Computed values

Within DFT (PBE), cubic HfSiO4 (hafnium silicate) in F-43m, cubic is found to have a unit-cell volume (Z = 4) of 564.2 Å³. Within PBE+D3(BJ), Cd2SSe in P3m1 is found to have a unit-cell volume of 109.0 Å³ and a number of formula units Z of 1. Within DFT (PBE), tetragonal MoTiN2 in P4/mmm, tetragonal is found to have a unit-cell volume (4 atoms) of 39.78 Å³. cubic Li2AuBi in F-43m, cubic was studied in PET-OMat-S (machine-learned potential), where its unit-cell volume equals 316.4 Å³, its number of atoms in the cell equals 16 and its volume per atom equals 19.77 Å³. rhombohedral Ti2CN in R-3m, rhombohedral was studied in PET-MAD-S 1.6 (machine-learned potential), where its unit-cell volume (hexagonal axes) equals 118.4 Å³, its number of formula units Z equals 3 and its volume per atom equals 9.869 Å³. Within r2SCAN+rVV10, monoclinic YZrGe2 in P2_1/m, monoclinic is found to have a unit-cell volume of 163.7 Å³ and a number of atoms in the cell of 8. Within DFT (PBEsol), tetragonal AgNiGaAl in P4mm, tetragonal is found to have a unit-cell volume of 55.68 Å³, a number of atoms in the cell of 4 and a volume per atom of 13.92 Å³. orthorhombic Cd4TeSe3 in Pmm2, orthorhombic was studied in HSE06+D3, where its unit-cell volume equals 232.4 Å³ and its number of formula units Z equals 1. Within hybrid DFT (HSE06), trigonal Zr2S in P-3m1, trigonal is found to have a unit-cell volume of 60.08 Å³, a number of atoms in the cell of 3 and a volume per atom of 20.03 Å³. Within r2SCAN+rVV10, monoclinic Y8As3I8 in P2/m, monoclinic is found to have a unit-cell volume (19 atoms) of 620.9 Å³. orthorhombic BaTa3GaN in Cmcm, orthorhombic was studied in DFT (r2SCAN), where its unit-cell volume (96 atoms) equals 2045 Å³. Within hybrid DFT (HSE06), Li2PbYbF6 in Fm-3m is found to have a unit-cell volume of 449.6 Å³ and a number of formula units Z of 4. CTe2 in P42/mnm was studied in optB88-vdW, where its unit-cell volume equals 221.8 Å³ and its number of formula units Z equals 2. Within AM05, Ca3SnS in Pm-3m is found to have a unit-cell volume of 144.4 Å³ and a number of formula units Z of 1. α-tin in Fd-3m, cubic was studied in CHGNet 0.3.0 (machine-learned potential), where its unit-cell volume equals 294.9 Å³ and its number of atoms in the cell equals 8. Within DFT (r2SCAN), tetragonal Sc2Ti2O5Se2 in I4/mmm, tetragonal is found to have a unit-cell volume (22 atoms) of 339.5 Å³ and a volume per atom of 15.43 Å³.